rutile IrO₂ (100) on top of monoclinic Ga₂Se₃ (010), lattice match 2 was studied in r2SCAN+rVV10 with HSE06 band edges (remark: this method failed a lab check: a barrier's change between two metals on one substrate), where its electron barrier equals 1.38 eV and its hole barrier equals 0.681 eV.